- K2CeCdO4 (P2/m): hybrid DFT (HSE06) computed band gap 3.82 eV
- ZnAuO2 (P-1): DFT (r2SCAN) computed band gap 0.87 eV
- post-perovskite calcium metastannate, -1% uniaxial deformation along [100]: hybrid DFT (HSE06) computed band gap 4.43 eV [measured: unstrained CaSnO3 (orthorhombic perovskite): band gap = 4.4 eV]
- gadolinium copper oxide (I4/mmm), -0.8% uniaxial deformation along [100]: hybrid DFT (HSE06) computed band gap 0.00 eV [measured: unstrained Gd2CuO4 (I4/mmm): optical gap = 1.36 eV]